Simulation summary

Cd₂MgTe₃ (space group Cc) by HSE -> calculated least direct gap 2.15 eV
Rb2CO3 (space group P21/c) by HSE -> calculated least direct gap 5.61 eV
CoAg₂F₄ (space group Pbca) by HSE -> calculated least direct gap 2.23 eV
C₇H₁₄ClNS₂Sn (space group P1̄) by HSE -> calculated least direct gap 4.55 eV, calculated band gap with spin-orbit coupling 4.54 eV, calculated least direct gap with spin-orbit coupling 4.54 eV
Cu₂CaSrO₄ (space group Amm2) by HSE -> calculated least direct gap 3.39 eV
ZnSmPO (space group R3̄m) by HSE (remark: 4f levels left out) -> calculated least direct gap 2.18 eV
ABW-type LiZnAsO₄·H₂O by r²SCANh -> calculated least direct gap 5.14 eV, density 3.31 g/cm³, energy above competing phases 15 meV/atom
K2LiVO4 (space group P21) by HSE -> calculated least direct gap 5.70 eV
C16H13IN2O (space group P-1) by HSE -> calculated least direct gap 4.11 eV, calculated band gap with spin-orbit coupling 4.05 eV, calculated least direct gap with spin-orbit coupling 4.08 eV
lithium tantalate (space group R3̄c) by r²SCANh -> calculated least direct gap 4.69 eV, calculated band gap with spin-orbit coupling 4.55 eV, density 7.44 g/cm³, energy above competing phases 17 meV/atom [observed: LiTaO3 (R3c): smallest direct gap = 4.9 eV (298 K), band gap = 4.8 eV, density = 7450 kg/m³ (single crystal, trigonal 3m)]
KMg₄P₃O₁₂ (space group Pnnm) by HSE -> calculated least direct gap 7.00 eV, calculated band gap with spin-orbit coupling 7.00 eV
Cs3Sc3ZrS8 (space group R-3m) by HSE -> calculated least direct gap 2.30 eV, calculated band gap with spin-orbit coupling 2.26 eV
Ca3MoO6 (space group C2/m) by HSE -> calculated least direct gap 3.74 eV, calculated band gap with spin-orbit coupling 3.73 eV
Li4MnPdO6 (space group C2) by HSE -> calculated least direct gap 3.68 eV
RuBaSbO₆ (space group P312) by r²SCAN -> calculated least direct gap 1.23 eV, calculated band gap with spin-orbit coupling 1.14 eV
beryllium polonide (space group F4̄3m) by HSE06+D3 -> calculated least direct gap 2.87 eV, calculated band gap with spin-orbit coupling 1.22 eV, density 7.67 g/cm³, energy above competing phases -86 meV/atom [observed: density = 7.3 g/cm³ (sphalerite)]
TaBi₂LaO₇ (space group Imma) by HSE -> calculated least direct gap 2.99 eV, calculated band gap with spin-orbit coupling 2.16 eV, calculated least direct gap with spin-orbit coupling 2.30 eV
PuCe₂Na₃S₆ (space group C2/m) by HSE -> calculated least direct gap 2.81 eV
NpCe₂O₆ (space group P3̄m1) by r²SCAN+U -> calculated least direct gap 0.91 eV, calculated band gap with spin-orbit coupling 0.75 eV
TaAu₂LiO₄ (space group C2/c) by HSE -> calculated least direct gap 2.38 eV, calculated band gap with spin-orbit coupling 2.01 eV, density 10.29 g/cm³, energy above competing phases 83 meV/atom
Ag3PTe4 (space group Pmn21) by HSE -> calculated least direct gap 0.64 eV, calculated band gap with spin-orbit coupling 0.49 eV, calculated least direct gap with spin-orbit coupling 0.49 eV
NiBi₂O₆ (space group Pbcn) by HSE -> calculated least direct gap 0.44 eV
LiKS (space group P6₃/mmc) by HSE -> calculated least direct gap 3.92 eV
MnVO3 (space group Cmcm) by HSE -> calculated least direct gap 3.49 eV